Simulation summary

With DFT (r2SCAN), we obtain for IrCuSn2 [P-3m1] a resistivity times mean free path along worst axis of 19.4 ×10⁻¹⁶ Ω m².
Calculations on rhombohedral Co3Sc2V [R-3m] with DFT (r2SCAN) (remark: metallic, and in good metals electrons carry most of the heat) yield an electronic thermal conductivity by Wiedemann Franz at 300 K of 42 W/(m K), a bulk over shear modulus of 2.47, a longitudinal sound speed of 6.25 km/s, a transverse sound speed of 3.20 km/s, a mean sound speed of 3.59 km/s, a Debye temperature of 446 K and a minimum lattice thermal conductivity of 1.2 W/(m K).
Calculations on the (110) facet of tetragonal molybdenum iron boride [P4/mbm] with DFT (r2SCAN) yield a surface energy of 3.44 J/m².
With DFT (r2SCAN), we obtain for orthorhombic RuScSi2 [Pnma] a field gradient Vzz (Sc) of -2.87 ×10²¹ V/m², a field gradient's asymmetry (Sc) of 0.68, a quadrupole coupling size (Sc) of 15.3 MHz, a highest NQR line (Sc) of 3.11 MHz, a field gradient Vzz (Ru) of -4.03 ×10²¹ V/m² and a field gradient's asymmetry (Ru) of 0.10.
With r2SCAN and r2SCAN+rVV10, we obtain for orthorhombic AlSe6Y3 [Cmc21] (remark: signs depend on the cell's orientation) an ions' part of the Pockels coefficient (r33) of 1.34 pm/V, an ions' part of the Pockels coefficient (r23) of -0.69 pm/V, an ions' part of the Pockels coefficient (r42) of -0.32 pm/V, an ions' part of the Pockels coefficient (r51) of -0.22 pm/V and an ions' part of the Pockels coefficient (r13) of -0.19 pm/V.
With r2SCAN+U+rVV10, we obtain for trigonal BiCl6KV [P-31c] an electrons per atom (filled shells, K 3p) of 6.0, a band centre from the valence band top (filled shells, K 3p) of -13.27 eV, an electrons per atom (filled shells, Bi 6s) of 2.0, a band centre from the valence band top (filled shells, Bi 6s) of -10.51 eV, an electrons per atom (filled shells, Bi 6p) of 1.8 and an electrons per atom (filled shells, V 3d) of 3.6.
Calculations on Cu2HgBr2I2 [P1] with PET-OMat-S (machine-learned potential) (remark: without LO-TO splitting) yield a top optical phonon of 146 cm⁻¹.
With DD-RSH-CAM, we obtain for a missing selenium atom in monoclinic Al2Cu3GaSe6 [C2] (site 4c at 0.08 0.12 0.17) a transition level above valence band (+2/0) of 0.81 eV, a transition level below conduction band (+2/0) of 1.79 eV, a transition level above valence band (0/-1) of 1.70 eV, a transition level below conduction band (0/-1) of 0.90 eV, a transition level above valence band (-1/-2) of 2.20 eV and a transition level below conduction band (-1/-2) of 0.40 eV.
With r2SCAN+rVV10, we obtain for Fr5AgSb2 [R-3m] a nearest neighbours (Ag–Sb) of 2.68 Å, a nearest neighbours (Fr–Sb) of 3.87 Å, a nearest neighbours (Fr–Ag) of 3.88 Å and a nearest neighbours (Fr–Fr) of 4.08 Å.
With DFT-PBEsol, we obtain for tetragonal FK3O4 [I4/mmm] a volume of 17.0 Å³ per atom.
With r2SCAN+SOC, we obtain for conduction electrons in tetragonal Bi2Ca4Te [I-42d] (remark: The undoped crystal's own electrons and holes change the coefficient by 10 μV/K or more up to 10¹⁹ per cm³ at 900 K, and the second set's often at heavier doping and lower temperature too. Those values hang on the gap, and on giving electrons and holes the same relaxation time. r2SCAN usually makes a gap too narrow. HSE06 gives these bands a gap of 1.19 eV) a Seebeck coefficient at 300 K (doping 1e+18 per cm³) of -687 μV/K, a Seebeck coefficient at 300 K (doping 1e+19 per cm³) of -489 μV/K, a Seebeck coefficient at 300 K (doping 1e+20 per cm³) of -293 μV/K and a Seebeck coefficient at 300 K (doping 1e+21 per cm³) of -118 μV/K.
Calculations on hexagonal BiC2Nb4S [P-6m2] with DFT (r2SCAN) yield a permittivity at 633 nm (ε1) of -8.5 and a permittivity at 633 nm (ε2) of 21.
With DFT (r2SCAN), we obtain for a dilute solid solution of platinum in hexagonal GeMn3 (remark: it replaces Ge) a heat of solution at saturation of 0.38 eV, a change of volume of 15.2 Å³ per solute atom and a solute moment of 0.2 μB.
With r2SCAN with HSE06 band edges, we obtain for antisite nitrogen on the gallium sublattice in tetragonal GaN4PZn2 [I-4] (in equilibrium with the phases into which the crystal would decompose) a formation energy with Fermi level at valence band top (charge +2) of 6.32 eV, a formation energy with Fermi level at valence band top (charge +1) of 7.04 eV, a formation energy with Fermi level at valence band top (charge 0) of 8.33 eV, a formation energy with Fermi level at valence band top (charge -1) of 10.63 eV and a formation energy with Fermi level at valence band top (charge -2) of 14.20 eV.
Calculations on tetragonal Ag9Ga2Zn [P4/mmm] with DFT (r2SCAN) yield a nearest neighbours (Ag–Ag) of 2.86 Å, a nearest neighbours (Ag–Zn) of 2.86 Å and a nearest neighbours (Ag–Ga) of 2.87 Å.
Calculations on rhombohedral CdP4STl4 [R3m] with r2SCAN+SOC yield a volume of 27.0 Å³ per atom.
Calculations on monoclinic CrS2Tl [P21/m] with DFT (r2SCAN) yield a nearest neighbours (Cr–S) of 2.41 Å and a nearest neighbours (Tl–S) of 2.94 Å.
With DFT (r2SCAN), we obtain for tetragonal Al2Li2PdPtSc2 [P-4m2] a states at the Fermi level of 0.73 per eV per atom.
Calculations on CH5NaO6P2 [P21/c] with r2SCAN+rVV10 yield a shear modulus of 19.0 GPa, a Young's modulus of 46.5 GPa, a Poisson ratio of 0.23, a density of 2.19 g/cm³, a hydrostatic bulk modulus of 26.7 GPa and a universal anisotropy index of 0.91.
With r2SCAN+SOC, we obtain for SrCaP2 [P-62m] a r2SCAN gap with the coupling of 0.73 eV.
With DFT (r2SCAN), we obtain for a random solid solution of Cu2CdSi0.5Ge0.5S4 [Pmn21] an energy of formation of -0.58 eV per atom.
Calculations on a substitutional tungsten impurity at the zinc site in sphalerite zinc monoselenide with DD-RSH-CAM yield a transition level above valence band (+2/+1) of 1.41 eV and a transition level below conduction band (+2/+1) of 1.65 eV.
With r2SCAN+rVV10 with HSE06 band edges, we obtain for hexagonal AlN (0001)A covered by hexagonal ScB2 (0001) (remark: this method failed a lab check: a barrier's change between two metals on one substrate) an electron barrier of 3.07 eV and a hole barrier of 2.57 eV.
With r2SCAN+rVV10, we obtain for orthorhombic NaPaPuS4 [Imma] a calculated band gap of 0.10 eV.